DFT results

Task: estimate the r2SCAN+U result for Tl3PuBr6 (space group P21/c).
Answer: d$_{NN}$(Pu–Br) 2.88 Å and d$_{NN}$(Tl–Br) 3.27 Å

Task: estimate the r2SCAN+rVV10 result for C8H24N4P4 (space group I41/a).
Answer: d$_{NN}$(C–H) 1.09 Å and d$_{NN}$(P–N) 1.59 Å